Calculations on Pd(111) on a HfO₂(210) (polar orthorhombic hafnia type) substrate with r2SCAN+rVV10 (remark: this method failed a lab check: a work of adhesion's change between two substrates) yield a separation work of 1.49 J m-2, an interfacial work of adhesion (bounded above by 2γ of the metal) of 1.49 J m-2 and an equilibrium wetting angle θeq of 102 °.
Calculations on SiC(110) [F4̄3m] on top of cubic BaS(100) with r2SCAN+rVV10 yield an ideal work of separation (W_sep) of 1.30 J m-2, a shortest interatomic distance across the interface of 2.43 Å and an interface dipole barrier of 2.79 eV.
With r2SCAN+rVV10, we obtain for I41/a BaAu2O4(110) on R-3 MgTiO3(0001) an ideal work of separation (W_sep) of 1.76 J m-2, a shortest interatomic distance across the interface of 1.92 Å and an interface dipole barrier of 1.54 eV.
Calculations on Fe(110) on a Co-ended FeSi-structured CoSi(111) substrate with r2SCAN+rVV10 yield a separation work of 3.60 J m-2, an interfacial work of adhesion (bounded above by 2γ of the metal) of 3.60 J m-2, an equilibrium wetting angle θeq of 74 ° and an interfacial separation of 0.98 Å.
Calculations on orthorhombic BaPd(010) on top of cubic HfPdSn(100) with r2SCAN+rVV10 (remark: this method failed a lab check: work of separation) yield an ideal work of separation (W_sep) of 1.45 J m-2.
With r2SCAN+rVV10, we obtain for monoclinic Nb₂O₅(001) on top of cubic antiperovskite Ca₃PN(110) an ideal work of separation (W_sep) of 1.22 J m-2 and a shortest interatomic distance across the interface of 2.28 Å.
With r2SCAN+rVV10, we obtain for Fm-3m Au(110) on P63/m Nb3S4(10-10) an ideal work of separation (W_sep) of 1.55 J m-2, a shortest interatomic distance across the interface of 2.49 Å and a work function of Au minus that of Nb₃S₄ of 1.38 eV.
With r2SCAN+rVV10, we obtain for Rh(111) on a δ-MoN-structured MoN(0001) substrate a separation work of 3.61 J m-2, an interfacial work of adhesion (bounded above by 2γ of the metal) of 3.61 J m-2, an equilibrium wetting angle θeq of 69.3 ° and an interfacial separation of 1.42 Å.
With r2SCAN+rVV10, we obtain for P63/mmc NbSe2(0001) on C2/m ZnV2O6(001), fit 3 (remark: this method failed a lab check: work of separation) an ideal work of separation (W_sep) of 0.272 J m-2.
Calculations on trigonal AlPO₄(101̄0) on top of orthorhombic TlF(100) with r2SCAN+rVV10 yield an ideal work of separation (W_sep) of 0.15 J m-2, a shortest interatomic distance across the interface of 3.01 Å and an interface dipole barrier of 0.05 eV.
With r2SCAN+rVV10, we obtain for tetragonal PbTiO₃(100) on top of half-Heusler TmNiSb(100) an ideal work of separation (W_sep) of 1.68 J m-2, a shortest interatomic distance across the interface of 1.83 Å and an interface dipole barrier of -0.0991 eV.
Calculations on rhombohedral InSe(0001) on top of tetragonal AlGaAs₂(100) [zincblende (110)] with r2SCAN+rVV10 yield an ideal work of separation (W_sep) of 0.20 J m-2, a shortest interatomic distance across the interface of 3.48 Å and an interface dipole barrier of 0.00 eV.